First-principles data

[r2SCAN+rVV10] Rb2NaUTe4 (P2/m, monoclinic): cohesive energy (E_coh) = 3.44 eV/atom, ρ = 5.18 g/cm3, formation energy with SOC = -1.102 eV/atom
[r2SCAN] GeSi2C3 (P3m1, trigonal): static dielectric constant κ = 10
[r2SCAN] Y4Rh2Zn (P4/mmm): E_f = -0.6 eV/atom
[MACE-MPA-0 (machine-learned potential)] GaSiO3 (P-31m), +1.5% shear strain between [1-100] and [0001]: strain energy Es = 0.283 meV/atom, shear stress = 0.512 GPa
[r2SCAN] AgPd2PtS4(100) slab (P42/m, tetragonal): surface energy σ = 0.9 J m-2
[r2SCAN] Pb2BiAlS5 (Cmc21, orthorhombic): formation energy relative to the convex hull = 16 meV/atom, cohesive energy (E_coh) = 3.69 eV/atom, ρ = 6.10 g/cm3, formation energy with SOC = -0.673 eV/atom
[r2SCAN] Hf2Ir2Al (Immm): electric field gradient Vzz at Al = 5.40 ×10²¹ V/m², electric field gradient asymmetry η at the aluminum nucleus = 0.67
[r2SCAN] InZr3F15 (R-3c, rhombohedral): bulk modulus = 100 GPa